Simulation summary

- Y4NiIr2 (R-3m): r2SCAN interband contribution to ε_2 at 3 eV 9.1, interband contribution to ε_2 at 5 eV 9.0
- TlTh2(PO4)3 (C2/c): r2SCAN energy above the convex hull 0.0 meV atom⁻¹, cohesive energy of the solid 6.24 eV atom⁻¹, ρ_calc 6.44 g/cm3, formation energy with SOC -2.997 eV atom⁻¹